MACE-MPA-0+D3(BJ) (machine-learned potential) run on ScHOSe (P21/m) finished: incompressibility = 76 GPa
DFT (PBEsol) run on Mg2In (I4/mmm) finished: lowest optical-branch frequency at the BZ center (negative for an imaginary mode) = 103.3 cm-1, ab-plane electron-phonon resistivity at room temperature = 4.854 μΩ-cm, ρc (phonon-limited, 300 K) = 5.798 μΩ-cm, electron-phonon mass enhancement parameter λ = 0.397, electronic mean free path ℓ at room temperature = 17.04 nm
r2SCAN+rVV10 run on K2Ag8MnAl5F28 (P2/m) (remark: the magnetic order is undecided) finished: maximum on-site magnetic moment = 3.30 μB, saturation magnetization = 0.08 T, energy of the lowest non-ferromagnetic order relative to the ferromagnetic state = 0.0 meV per magnetic atom
DFT (r2SCAN) run on Ba12MgAg5 (Immm) finished: number of 5p electrons per barium atom in filled states = 6.0, occupied Ba 5p band center relative to the Fermi level = -14.60 eV, number of 4d electrons per silver atom in filled states = 9.9, occupied Ag 4d band center relative to the Fermi level = -4.90 eV
DFT (r2SCAN) run on La5V3O7Se6 (Pmmn) finished: density of states at the Fermi energy = 0.34 per eV per atom
r2SCAN+rVV10 run on orthorhombic EuI2 (Pbca), for T = 300 K finished: lattice thermal conductivity along the a axis = 0.68 W m-1 K-1, κph ∥ b = 0.47 W m-1 K-1, lattice thermal conductivity along the c axis = 0.82 W m-1 K-1
DFT (r2SCAN) run on NaLiYb2F8 (Cmcm) finished: spin splitting between the valence band edges = 1.00 eV, opposite-spin conduction band edge above the CBM = 5.40 eV
DFT (r2SCAN) run on glassy tungsten-aluminum-hafnium-silicon (45 at.% W, 25 at.% Al, 15 at.% Hf and 15 at.% Si) (remark: a learned potential made the glass) finished: ρ = 12.233 g/cm^3, ΔEf = -0.005 eV atom⁻¹
r2SCAN+rVV10 run on Cs3Np3ZrS8 (R-3m), 237Np Mössbauer spectrum finished: Np isomer shift relative to NpAl2 = 20 mm/s
DFT (PBEsol) run on Rb3As2 (C2/c), Ba_{Rb} (10-fold site), 1 out of 18 finished: DOS within ~0.4 eV of EF = 0.771 states/eV per atom
r2SCAN+rVV10 run on Ti20S21 (Imm2) finished: E_exfol = 38.9 meV/Å^2, exfoliation energy E_exf (dispersion term omitted) = 13.8 meV/Å^2
DFT (r2SCAN) run on V2AgAl (P4/nmm) finished: formation enthalpy = -0.20 eV atom⁻¹
DFT (r2SCAN) run on Nd3WO6(BO3) (P63) (remark: without LO-TO splitting) finished: maximum zone-center phonon frequency (no LO-TO splitting) = 1314 cm-1
HSE03 run on LaTaN2O (Fmmm), +3% uniaxial deformation along [100], cell otherwise fixed finished: computed energy gap = 1.25 eV; vs experimental value: unstrained LaTaN2O (perovskite): optical gap 2.0 eV (powder, 298 K, diffuse reflectance onset)
r2SCAN with HSE06 band edges run on X2-Y2SiO5, Si_{i} finished: zero-phonon line energy E_ZPL for capture of a hole by the defect with charge -2 = 5.02 eV, emission bandwidth at room temperature for hole capture by a center of charge -2 = 0.67 eV
MACE-MPA-0 (machine-learned potential) run on Ni2AuZn3 (P4/mmm), cell parameters taken from Ni2AuCu3 finished: lowest optical-branch frequency at the BZ center (negative for an imaginary mode) = 88.04 cm-1
DFT (r2SCAN) run on NiMn10N8 (C2/m) finished: computed energy gap = 0.00 eV
GW (G0W0@r2SCAN) run on UB2O6 (C2/c) finished: QP weight at the VBM = 0.76, quasiparticle renormalization factor Z at the CBM = 0.72
r2SCAN+rVV10 with HSE06 band edges run on monoclinic GaTe (C2/m), N on Te's site, site 4i at 0.34 0 0.32, in the growth that favours it most finished: formation energy with the Fermi level at midgap = 1.76 eV
HSE12s+SOC run on NiAgAl2 (R3m) finished: DOS within ~0.2 eV of EF = 0.273 states/eV per atom, avg. Fermi velocity vF = 7.990 10⁵ m/s
r2SCAN+U run on FeTiMoO6 (P42nm) finished: electron effective mass in the ab plane = 2.0 m₀, electron m* (∥ c) = 1.7 m₀
r2SCAN+rVV10 run on LiTl2U2S6 (C2/m) finished: volume per atom = 27.3 Å³ per atom
r2SCAN+rVV10 run on (010) VSe5 surface (Cmcm) finished: surface energy γ = 0.15 J/m^2
r2SCAN+rVV10 run on UTa2OS6Cl6 (P-1) finished: E_hull = 1 meV atom⁻¹, atomization energy per atom = 4.75 eV atom⁻¹, mass density = 4.20 g/cm^3, heat of formation with spin-orbit effects included = -1.501 eV atom⁻¹